## thorium(IV) nitride (Th3N4) [No. 166]
r²SCAN results
net moment per formula unit: 0.00 μB

## double perovskite Ca2CoTeO6
r²SCAN results
net magnetic moment: 0.00 μB per formula unit

## Rb2K2ZrPo4 [P-4]
r²SCAN results
total magnetization: 0.00 μB per formula unit

## NpH2 [Fm-3m]
r²SCAN results
remark: not the ground state
total magnetic moment: 3.68 μB per formula unit

## RbKPd [No. 216]
r²SCAN results
magnetic moment: 0.00 μB/formula unit

## Ta6RhSe2 [No. 139]
rev-vdW-DF2 results
total magnetic moment: 0.00 μB per formula unit

## MoSiO5 [No. 9]
r²SCAN results
magnetic moment: 0.00 μB per formula unit

## PbV3O6(PO4) [No. 33]
HSE06 results
magnetic moment: 2.00 μB per formula unit

## Li3NbO3 [No. 194]
r²SCAN results
net magnetic moment: 0.00 μB/formula unit

## CaLaMg2 [P4/mmm]
r²SCAN results
magnetic moment per formula unit: 0.4 μB

## TaFe3 [Pm-3m]
r²SCAN results
remark: another spin order may be lower
magnetic moment: 4.85 μB per formula unit

## EuMg2SbO6 [No. 146]
r²SCAN results
magnetic moment per formula unit: 6.0 μB

## MnHg2Pb2 [No. 69]
vdW-DF-C09 results
remark: another spin order may be lower
total magnetic moment per formula unit: 2.69 μB

## MnAu2 [No. 139]
PBEsol results
remark: doubtful: it relaxed to a cell whose proportions differ from the given one's by over 8%
total spin moment: 3.94 μB per formula unit

## Mn2Fe2PdNi [No. 10]
PBEsol+SOC results
remark: another spin order may be lower
total magnetic moment: 13.30 μB/formula unit

## LiLa3Ta2O8F4 [No. 15]
r²SCAN results
total spin moment: 0.00 μB/formula unit